According to r2SCAN, Sr2Pd3GaSn4 in P-4m2 has a zz component of the Sr electric-field-gradient tensor in its principal axis system of 2.61 ×10²¹ V/m², a (Vxx − Vyy)/Vzz at the Sr site of 0.69, a Sr NQCC (absolute value) of 19.3 MHz, a highest NQR transition frequency for Sr of 3.08 MHz, a zz component of the Ga electric-field-gradient tensor in its principal axis system of -4.50 ×10²¹ V/m² and a (Vxx − Vyy)/Vzz at the Ga site of 0.00.
At the r2SCAN level, LaAg8Al4 in I4/mmm shows a zz component of the La electric-field-gradient tensor in its principal axis system of 2.05 ×10²¹ V/m², a (Vxx − Vyy)/Vzz at the La site of 0.00, a La NQCC (absolute value) of 10.2 MHz, a highest NQR transition frequency for La of 2.19 MHz, a zz component of the Al electric-field-gradient tensor in its principal axis system of 0.83 ×10²¹ V/m² and a (Vxx − Vyy)/Vzz at the Al site of 0.89.
According to r2SCAN, Th2CoNi in P2_1/m has a zz component of the Co electric-field-gradient tensor in its principal axis system of -4.98 ×10²¹ V/m², a (Vxx − Vyy)/Vzz at the Co site of 0.63, a Co NQCC (absolute value) of 50.6 MHz, a highest NQR transition frequency for Co of 10.4 MHz, a zz component of the Ni electric-field-gradient tensor in its principal axis system of 4.81 ×10²¹ V/m² and a (Vxx − Vyy)/Vzz at the Ni site of 0.72.
According to r2SCAN+rVV10, Tl2NbCl6 in I4/mmm has a zz component of the Tl electric-field-gradient tensor in its principal axis system of -2.79 ×10²¹ V/m², a (Vxx − Vyy)/Vzz at the Tl site of 0.00, a zz component of the Nb electric-field-gradient tensor in its principal axis system of 10.2 ×10²¹ V/m², a (Vxx − Vyy)/Vzz at the Nb site of 0.00, a Nb NQCC (absolute value) of 79.2 MHz and a highest NQR transition frequency for Nb of 13.2 MHz.
According to r2SCAN+rVV10, C9H18AgClN6S3 in R3c has a zz component of the Cl electric-field-gradient tensor in its principal axis system of 2.02 ×10²¹ V/m², a (Vxx − Vyy)/Vzz at the Cl site of 0.00, a Cl NQCC (absolute value) of 3.99 MHz and a highest NQR transition frequency for Cl of 2.00 MHz.
According to r2SCAN, VRuRh in P6_3/mmc has a zz component of the V electric-field-gradient tensor in its principal axis system of 3.61 ×10²¹ V/m², a (Vxx − Vyy)/Vzz at the V site of 0.00, a V NQCC (absolute value) of 4.54 MHz, a highest NQR transition frequency for V of 0.973 MHz, a zz component of the Ru electric-field-gradient tensor in its principal axis system of 1.03 ×10²¹ V/m² and a (Vxx − Vyy)/Vzz at the Ru site of 0.00.
At the r2SCAN level, La2MoN3 in Immm shows a zz component of the La electric-field-gradient tensor in its principal axis system of 5.90 ×10²¹ V/m², a (Vxx − Vyy)/Vzz at the La site of 0.53, a La NQCC (absolute value) of 29.4 MHz, a highest NQR transition frequency for La of 6.11 MHz, a zz component of the Mo electric-field-gradient tensor in its principal axis system of 22.7 ×10²¹ V/m² and a (Vxx − Vyy)/Vzz at the Mo site of 0.23.
According to r2SCAN+rVV10, RbAgScCl5 in C2/c has a zz component of the Rb electric-field-gradient tensor in its principal axis system of -3.43 ×10²¹ V/m², a (Vxx − Vyy)/Vzz at the Rb site of 0.68, a Rb NQCC (absolute value) of 11.1 MHz, a highest NQR transition frequency for Rb of 5.95 MHz, a zz component of the Ag electric-field-gradient tensor in its principal axis system of 5.92 ×10²¹ V/m² and a (Vxx − Vyy)/Vzz at the Ag site of 0.54.
According to r2SCAN, Sc6FeP2 in Pmc2_1 has a zz component of the Fe electric-field-gradient tensor in its principal axis system of 2.07 ×10²¹ V/m² and a (Vxx − Vyy)/Vzz at the Fe site of 0.46.
According to r2SCAN, Y2Co2Ni15 in R-3m has a zz component of the Y electric-field-gradient tensor in its principal axis system of 3.24 ×10²¹ V/m², a (Vxx − Vyy)/Vzz at the Y site of 0.00, a zz component of the Co electric-field-gradient tensor in its principal axis system of 0.25 ×10²¹ V/m², a (Vxx − Vyy)/Vzz at the Co site of 0.00, a Co NQCC (absolute value) of 2.50 MHz and a highest NQR transition frequency for Co of 0.535 MHz.
According to r2SCAN+rVV10, K3NaMgCl6 in R-3c has a zz component of the Cl electric-field-gradient tensor in its principal axis system of 3.48 ×10²¹ V/m², a (Vxx − Vyy)/Vzz at the Cl site of 0.30, a Cl NQCC (absolute value) of 6.87 MHz and a highest NQR transition frequency for Cl of 3.49 MHz.
At the r2SCAN level, Ti5MoNi4 in P4/mmm shows a zz component of the Mo electric-field-gradient tensor in its principal axis system of 8.57 ×10²¹ V/m², a (Vxx − Vyy)/Vzz at the Mo site of 0.00, a Mo NQCC (absolute value) of 4.56 MHz and a highest NQR transition frequency for Mo of 1.37 MHz.